Simulation summary

Compound & Symmetry & Theory & Remark & Result \\
\hline
alpha-GaGeTe & - & HSE06+D3 & - & cell volume V (hexagonal axes) 476.8 Å³; number of formula units Z 6 \\
YNbO4 & P2_1, monoclinic & PET-OMat-S (machine-learned potential) & - & cell volume V (12 atoms) 149.0 Å³; volume per atom 12.42 Å³ \\
In4SbP3 & P-43m, cubic & PET-OMAD-S (machine-learned potential) & - & cell volume V 220.0 Å³; number of formula units Z 1; volume per atom 27.50 Å³ \\
CaIr2SiPb & I4mm, tetragonal & r2SCAN meta-GGA & - & cell volume V (Z = 2) 198.5 Å³; volume per atom 19.85 Å³ \\
YHf2Fe9 & R-3m & r2SCAN meta-GGA & - & cell volume V (hexagonal axes, 36 atoms) 520.6 Å³ \\
Ga2AlPAs2 & P3m1 & r2SCAN meta-GGA & - & cell volume V (Z = 1) 131.8 Å³ \\
LiMgTi4V2N8 & C222, orthorhombic & DFT (PBEsol) & - & cell volume V 284.5 Å³; number of formula units Z 2; volume per atom 8.890 Å³ \\
Pd12Au3Sn & P4/mmm, tetragonal & r2SCAN meta-GGA & - & cell volume V (Z = 1) 250.2 Å³ \\
Ga2SeS & P3m1 & rev-vdW-DF2 & - & cell volume V (4 atoms) 109.5 Å³ \\
Na2LiPO4 & Pmn2_1, orthorhombic & r2SCAN meta-GGA & - & cell volume V 193.9 Å³; number of formula units Z 2; volume per atom 12.12 Å³ \\
MgCdTeS & P3m1, trigonal & HSE06 hybrid DFT & - & cell volume V (4 atoms) 115.4 Å³ \\
BaVO3 & C2221 & r2SCAN+U & - & cell volume V (40 atoms) 526.8 Å³; volume per atom 13.17 Å³ \\
TiWRu2 & P4/mmm, tetragonal & MS2 & - & cell volume V (4 atoms) 57.25 Å³ \\
VReB2 & Amm2, orthorhombic & r2SCAN meta-GGA & - & cell volume V 75.20 Å³; number of formula units Z 2 \\
PbSn3O8 & Cmmm, orthorhombic & optB88-vdW & - & cell volume V (24 atoms) 309.2 Å³ \\
VFe6Ge & R3m, rhombohedral & r2SCAN meta-GGA & - & cell volume V (hexagonal axes) 290.6 Å³; number of atoms in the cell 24 \\
WTaC2 & P4/mmm, tetragonal & DFT-LDA & - & cell volume V (Z = 1) 41.68 Å³ \\
BaV2O5(SeO3) & Pnma, orthorhombic & DFT (PBE) & - & cell volume V 716.6 Å³; number of formula units Z 4 \\
TiCo & Pm-3m, cubic & DFT-LDA & doubtful & cell volume V 24.41 Å³; number of formula units Z 1 \\
Be5SiAs2Se4 & P-4m2 & r2SCAN+rVV10 & - & cell volume V (12 atoms) 211.9 Å³ \\
CaScCu2Al2 & P-3m1 & HSE12 & - & cell volume V (6 atoms) 117.6 Å³; volume per atom 19.61 Å³ \\
tetragonal perovskite SrZrO3 & - & HSE06 hybrid DFT & - & cell volume V 277.4 Å³; number of atoms in the cell 20 \\
V7Cr & I4/mmm, tetragonal & optB86b-vdW & - & cell volume V 205.9 Å³; number of atoms in the cell 16; volume per atom 12.87 Å³ \\
Cd3ZnSe4 & P3m1, trigonal & PET-OMat-S (machine-learned potential) & - & cell volume V 226.5 Å³; number of formula units Z 1; volume per atom 28.31 Å³ \\
Mn4SbTe3 & P6_3/mmc, hexagonal & r2SCAN meta-GGA & - & cell volume V 377.0 Å³; number of formula units Z 2 \\
Zr19C18O & R-3, rhombohedral & r2SCAN meta-GGA & - & cell volume V (hexagonal axes, 114 atoms) 1485 Å³; volume per atom 13.03 Å³ \\
HfTi3Bi2P2 & P3m1 & DFT (PBEsol) & - & cell volume V 151.0 Å³; number of atoms in the cell 8; volume per atom 18.87 Å³ \\
AgCoRhF6 & P4_2nm, tetragonal & PBE+U & - & cell volume V 249.3 Å³; number of atoms in the cell 18 \\
TiTaWMo & Pmmm, orthorhombic & rSCAN & - & cell volume V (Z = 1) 64.93 Å³ \\
MoRu & P-6m2 & r2SCAN meta-GGA & - & cell volume V (2 atoms) 29.04 Å³ \\
rutile SnO2 & P42/mnm & DFT (PBEsol) & - & cell volume V (6 atoms) 73.28 Å³ \\
β-AgAlO2 & - & r2SCAN+rVV10 & - & cell volume V (Z = 4) 201.3 Å³; volume per atom 12.58 Å³ \\